Simulation summary

rhombohedral TiSn3Ge4O12 [R-3] by DFT (r2SCAN) -> unit cell volume (hexagonal axes, Z = 6) 1825 Å³
tetragonal NaBaSeF [P4/nmm] by PET-MAD-S 1.6 (machine-learned potential) -> unit cell volume (8 atoms) 195.0 Å³
LaPd2VO6 [P42/nbc] by DFT (r2SCAN) -> unit cell volume 513.2 Å³, number of formula units Z 4
TeMoO6 [Pmm2] by PET-OMat-S (machine-learned potential) -> unit cell volume 112.4 Å³, number of atoms in the cell 8, volume per atom 14.05 Å³
monoclinic La2GaGe2 [C2/m] by DFT (r2SCAN) -> unit cell volume (Z = 4) 506.2 Å³
hexagonal Lu6FeTl2 [P-62m] by DFT (r2SCAN) -> unit cell volume (9 atoms) 229.3 Å³, volume per atom 25.48 Å³
cubic ScAgSn [F-43m] by hybrid DFT (HSE06) -> unit cell volume 272.6 Å³, number of atoms in the cell 12, volume per atom 22.72 Å³
hexagonal Ti2BP [P6_3/mmc] by PET-OMAD-S (machine-learned potential) -> unit cell volume 104.8 Å³, number of atoms in the cell 8
orthorhombic SrYAuTe3 [Cmcm] by r²SCAN+rVV10 -> unit cell volume (24 atoms) 723.1 Å³
rhombohedral SiGe [R-3m] by HSE03 -> unit cell volume (hexagonal axes) 516.6 Å³, number of formula units Z 12, volume per atom 21.52 Å³
27R-SiC [R3m] by DFT-PBEsol -> unit cell volume (hexagonal axes, Z = 27) 558.1 Å³, volume per atom 10.33 Å³
orthorhombic Ag4MnAuO5 [Cmcm] by PBE+U -> unit cell volume (44 atoms) 653.0 Å³
alpha-cristobalite SiO2 [P41212] by DFT-PBE -> unit cell volume (12 atoms) 162.3 Å³, volume per atom 13.52 Å³
monoclinic Ti2O3F2·4H2O [C2/m] by r²SCAN+rVV10 -> unit cell volume 362.5 Å³, number of atoms in the cell 38, volume per atom 9.540 Å³
trigonal NaFeF4 (sodium tetrafluoroferrate(III)) [P-3] by DFT-PBE -> unit cell volume (18 atoms) 240.3 Å³
monoclinic Cs2LiGaH5F [Cm] by DFT-PBEsol -> unit cell volume (20 atoms) 321.9 Å³, volume per atom 16.10 Å³
monoclinic MgZnO2 [Cm] by rigid-ion Morse (force field) -> unit cell volume 189.5 Å³, number of formula units Z 4
monoclinic CrOsO4 [P2/c] by DFT (r2SCAN) -> unit cell volume 122.4 Å³, number of formula units Z 2
Cd5S3Se2 [R3m] by Stillinger-Weber (force field) -> unit cell volume (hexagonal axes) 778.4 Å³, number of formula units Z 3
trigonal InSnTe3 [P-31m] by HSE06+D3(BJ) -> unit cell volume 320.9 Å³, number of atoms in the cell 10
orthorhombic FeSi4O4 [Cmmm] by r²SCAN+rVV10 -> unit cell volume 209.6 Å³, number of atoms in the cell 18
TiMn2O6 [P-31m] by DFT (r2SCAN) (remark: not the ground state) -> unit cell volume (Z = 1) 85.15 Å³
monoclinic As4Te3S3 [Cm] by rev-vdW-DF2 -> unit cell volume 500.0 Å³, number of formula units Z 2
monoclinic RaSn2O2(OH)2 [P2_1/m] by r²SCAN+rVV10 -> unit cell volume (18 atoms) 303.3 Å³